First-principles data

DFT (r2SCAN) predicts that zirconium dodecaboride [#225] has a unit cell volume of 404.0 Å³ and a number of atoms in the cell of 52.
PET-MAD-S 1.6 (machine-learned potential) predicts that Cl2LaP2Ta [#166] has a unit cell volume (hexagonal axes) of 421.1 Å³, a number of formula units Z of 3 and a volume per atom of 23.40 Å³.
r2SCAN+rVV10 gives Au2Bi2Tl [#129] a unit cell volume (10 atoms) of 275.9 Å³ and a volume per atom of 27.59 Å³.
DFT (r2SCAN) predicts that SrAlSi [P-6m2] has a unit cell volume of 74.73 Å³, a number of atoms in the cell of 3 and a volume per atom of 24.91 Å³.
DFT-PBEsol predicts that CoPtTaZn [#119] has a unit cell volume of 110.1 Å³ and a number of atoms in the cell of 8.
DFT-PBEsol gives AgCo4Cu [#38] a unit cell volume of 140.0 Å³ and a number of formula units Z of 2.
DFT (r2SCAN) gives DyHf3Ir2 [#26] a unit cell volume of 249.5 Å³ and a number of atoms in the cell of 12.
DFT-PBEsol gives Sc3Y2N5 [R-3m] a unit cell volume (hexagonal axes) of 372.4 Å³, a number of atoms in the cell of 30 and a volume per atom of 12.41 Å³.
hybrid DFT (HSE06) predicts that Cd3HgSe4 [R3m] has a unit cell volume (hexagonal axes) of 698.7 Å³ and a number of formula units Z of 3.
SevenNet-0 (machine-learned potential) gives cubic lanthanum chromium oxide (remark: not the ground state) a unit cell volume (5 atoms) of 60.47 Å³ and a volume per atom of 12.09 Å³.
PET-OMat-S (machine-learned potential) predicts that IMnPZn [#156] (remark: not the ground state) has a unit cell volume (4 atoms) of 90.49 Å³.
r2SCAN+rVV10 predicts that Cs2GeSe3 [Cmce] has a unit cell volume of 2040 Å³ and a number of atoms in the cell of 48.
DFT-PBE gives F7Li3Si [#146] a unit cell volume (hexagonal axes, Z = 3) of 368.3 Å³.
r2SCAN+D3(BJ) gives Br3ClH2Sc2 [#156] a unit cell volume (Z = 1) of 148.9 Å³.
DFT (r2SCAN) gives Ga3NiTi4 [#25] a unit cell volume of 123.0 Å³ and a number of atoms in the cell of 8.
PET-OMAD-S (machine-learned potential) gives 211 MAX phase AlCZr2 a unit cell volume (8 atoms) of 135.2 Å³.
r2SCAN+rVV10 gives CsSe2SnTl [#12] a unit cell volume of 720.2 Å³ and a number of formula units Z of 4.
vdW-DF-cx predicts that antifluorite dimagnesium carbide has a unit cell volume of 166.8 Å³ and a number of atoms in the cell of 12.
DFT-PBEsol predicts that Ge3LaPt [#107] has a unit cell volume (10 atoms) of 198.6 Å³ and a volume per atom of 19.86 Å³.
PET-MAD-S 1.6 (machine-learned potential) predicts that IrO2 [P42/mnm] has a unit cell volume of 63.86 Å³ and a number of atoms in the cell of 6.
r2SCAN0 predicts that F48KNbPd7Zn7 [#1] has a unit cell volume of 801.9 Å³, a number of atoms in the cell of 64 and a volume per atom of 12.53 Å³.
RPBE gives fcc titanium a unit cell volume (4 atoms) of 71.93 Å³.
TM predicts that CsHg2Te4Tl [#23] has a unit cell volume (Z = 2) of 627.8 Å³.
DFT (r2SCAN) predicts that LiBF4 [Cmcm] has a unit cell volume (24 atoms) of 246.7 Å³.
DFT (r2SCAN) predicts that Ag2BaGeS3Se [#4] has a unit cell volume of 395.7 Å³ and a number of atoms in the cell of 16.
r2SCAN+rVV10 gives Sb2SnTe4 [#166] a unit cell volume (hexagonal axes, Z = 3) of 682.7 Å³.
r2SCAN+rVV10 predicts that KNaSi10O21 [P2/c] has a unit cell volume of 893.6 Å³ and a number of formula units Z of 2.
DFT (r2SCAN) predicts that CaCs4I6 [#167] has a unit cell volume (hexagonal axes) of 3436 Å³ and a number of atoms in the cell of 66.
MACE-MPA-0 (machine-learned potential) predicts that FePd3B4 [Cm] has a unit cell volume of 163.7 Å³, a number of atoms in the cell of 16 and a volume per atom of 10.23 Å³.
DFT-PBE gives CaCd2Sb2 [#164] a unit cell volume of 147.6 Å³ and a number of atoms in the cell of 5.
DFT (r2SCAN) gives Au4InPt2 [#139] a unit cell volume of 240.7 Å³ and a number of atoms in the cell of 14.
DFT (r2SCAN) gives Li3PaS4 [P2/c] a unit cell volume (Z = 2) of 310.6 Å³ and a volume per atom of 19.41 Å³.